Simulation summary

AgAlGeSe4 (I-4), at 600 K by r2SCAN+rVV10 -> frequency below which heat is carried (50%) 26 cm-1, frequency below which heat is carried (90%) 73 cm-1
SeF (P1) by r2SCAN+rVV10 shifted to the HSE06 gap -> refractive index at long wavelengths 2.21, electronic permittivity 4.87, refractive index at 589 nm 2.63, birefringence at long wavelengths 0.510, birefringence at 589 nm 1.209, onset of direct absorption at 1 per μm 2.14 eV